We ran r²SCAN on α-Mg2V2O7 (at 300 K) and found that its lattice thermal conductivity within one 100 nm grain (a) is 4.4 W/(m K), its lattice thermal conductivity within one 100 nm grain (b) is 4.7 W/(m K) and its lattice thermal conductivity within one 100 nm grain (c) is 4.0 W/(m K).

We ran r²SCAN+rVV10 on La5Ge2Bi2 (space group #64) and found that its nearest neighbours (La–Ge) is 3.10 Å and its nearest neighbours (La–Bi) is 3.31 Å.

We ran r²SCAN on LiLaNp2O8 (space group Cmmm) and found that its mean electron effective mass is 6.20 electron masses.

We ran r²SCAN+rVV10 on a-SiO2-Al2O3-TiO2 (22 mol% Al2O3 and 17.1 mol% TiO2, balance SiO2) (remark: a learned potential made the glass; this method failed its lab check; its conductivities tend to be low) and found that its Allen-Feldman thermal conductivity at 300 K is 1.00 W/(m K) and its thermal diffusivity at 300 K is 0.499 mm²/s.

We ran r²SCAN on Y6NiSi2S14 (space group #143) and found that its other spins edge below the valence band top is 0.30 eV and its other spins edge above the conduction band bottom is 0.53 eV.

We ran HSE06 + spin-orbit coupling on In0.125Ga0.875Sb/AlSb on GaSb(001) and found that its electron barrier from the first layer into the second is 0.516 eV, its hole barrier from the first layer into the second is 0.487 eV, its calculated first layer's gap is 0.453 eV and its calculated second layer's gap is 1.456 eV.

When SbB2O4F (space group #145) is calculated with r²SCAN, the field gradient Vzz (Sb) is -24.6 ×10²¹ V/m², the field gradient's asymmetry (Sb) is 0.15, the quadrupole coupling size (Sb) is 323 MHz, the highest NQR line (Sb) is 96.5 MHz, the field gradient Vzz (F) is 14.5 ×10²¹ V/m² and the field gradient's asymmetry (F) is 0.17.

We ran r²SCAN+rVV10 on a-ZrO2-HfO2-Ta2O5 (29.4 mol% HfO2 and 13 mol% Ta2O5, balance ZrO2) (remark: a learned potential made the glass) and found that its density is 7.239 g/cm³, its Young's modulus is 131.243 GPa, its mean coordination of the cations is 6.422, its mean bond length is 2.097 Å and its formation energy is -3.521 eV/atom.

When N on S's site in Cd4BeS5 (space group I-4) (site 8g at 0.08 0.82 0.79) is calculated with HSE06, the transition level above valence band (+2/+1) is 0.49 eV, the transition level below conduction band (+2/+1) is 2.11 eV, the transition level above valence band (+1/-1) is 0.84 eV and the transition level below conduction band (+1/-1) is 1.76 eV.

When Sr2Pd2Cu (space group #71) is calculated with r²SCAN, the quadrupole coupling size (Pd) is 198 MHz, the highest NQR line (Pd) is 53.4 MHz, the field gradient Vzz (Cu) is 4.92 ×10²¹ V/m², the field gradient's asymmetry (Cu) is 0.96, the quadrupole coupling size (Cu) is 26.2 MHz and the highest NQR line (Cu) is 15.0 MHz.

We ran r²SCAN+rVV10 on Rb4HgBi2 (space group #166) and found that its field gradient Vzz (Bi) is 57.4 ×10²¹ V/m², its field gradient's asymmetry (Bi) is 0.00, its quadrupole coupling size (Bi) is 585 MHz and its highest NQR line (Bi) is 97.5 MHz.

When n-type carriers in Zn2Pt3O8 (space group #12) is calculated with HSE06 + spin-orbit coupling, the Seebeck coefficient at 600 K (doping 1e+18 per cm³) is -708 μV/K, the Seebeck coefficient at 600 K (doping 1e+19 per cm³) is -510 μV/K, the Seebeck coefficient at 600 K (doping 1e+20 per cm³) is -314 μV/K and the Seebeck coefficient at 600 K (doping 1e+21 per cm³) is -136 μV/K.